When the (110) surface of MgNb2O6 in Pbcn (ending in O over O and MgNb, from the bulk band edges) is calculated with r2SCAN, the surface ionization potential (IP) is 7.5 eV.
We ran HSE06 on the (010) surface of TiO(SO4) in C2/c (ending in 2 O over 2 O and Ti, from the bulk band edges) and found that its surface ionization potential (IP) is 9.3 eV.
We ran HSE06 on the (116) facet of tetragonal AgAsIn$_{2}$S$_{2}$ in I-4m2 (AgAsIn2S2 termination above AgAsIn2S2, from the bulk band edges) and found that its surface ionization potential (IP) is 5.7 eV.
We ran r2SCAN on the (001) facet of monoclinic calcium platinum rhodium oxide (Ca$_{2}$PtRhO$_{6}$) in C2/m (O termination above Pt, from the bulk band edges) and found that its surface ionization potential (IP) is 6.1 eV.
When the (001) facet of monoclinic yttrium tin telluride (Y$_{2}$SnTe$_{4}$) in C2/m (20.3 Å thick film) is calculated with PBEsol, the surface ionization potential (IP) is 4.9 eV.
We ran r²SCAN+rVV10 on the (110) surface of BeZnPo2 in I-42d and found that its surface ionization potential (IP) is 4.9 eV.
When the (110) surface of MgNiSnO4 in P4122 is calculated with r2SCAN, the surface ionization potential (IP) is 5.0 eV.
We ran r2SCAN on the (-112) surface of Sr2La3In2TaO12 in P-1 and found that its surface ionization potential (IP) is 5.7 eV.
When the (101) surface of Tl2TiO3 in Pnma (ending in Tl over Tl and O, from the bulk band edges) is calculated with HSE06, the surface ionization potential (IP) is 5.1 eV.
When the (11-22) facet of trigonal InLaO$_{6}$Te in P312 (O termination above O, from the bulk band edges) is calculated with r2SCAN, the surface ionization potential (IP) is 7.4 eV.
When the (011) facet of orthorhombic BCsNa$_{2}$O$_{3}$ in Pmmn (CsNa termination above O, from the bulk band edges) is calculated with HSE06, the surface ionization potential (IP) is 3.6 eV.
When the (001) surface of AlPS4 in P-42c (ending in 2 S over AlP, from the bulk band edges) is calculated with r²SCAN+rVV10, the surface ionization potential (IP) is 6.4 eV.